{"formula": "Rb2Ba3Br8", "sg": "#12", "xc": "r2SCAN+rVV10", "cell volume [Å³]": 1205, "number of atoms in the cell": 26}
{"formula": "YPt3B", "sg": "#221", "xc": "DFT (LDA)", "cell volume (Z = 1) [Å³]": 77.20}
{"formula": "ZrSnS4", "sg": "#12", "xc": "rev-vdW-DF2", "cell volume (12 atoms) [Å³]": 275.2, "volume per atom [Å³]": 22.94}
{"formula": "Al3BP4", "sg": "#115", "xc": "MACE-MPA-0 (machine-learned potential)", "cell volume (Z = 1) [Å³]": 147.4}
{"formula": "Ca5Bi3Br", "sg": "#193", "xc": "DFT-r2SCAN", "cell volume [Å³]": 545.4, "number of formula units Z": 2}
{"formula": "SrCu2Te2", "sg": "#164", "xc": "DFT-r2SCAN", "cell volume [Å³]": 127.8, "number of atoms in the cell": 5}
{"formula": "CoNiGeSi", "sg": "P21", "xc": "DFT (LDA)", "cell volume (8 atoms) [Å³]": 90.31}
{"formula": "Ta2WMoAs4", "sg": "#38", "xc": "PET-OMat-S (machine-learned potential)", "cell volume [Å³]": 272.1, "number of formula units Z": 2}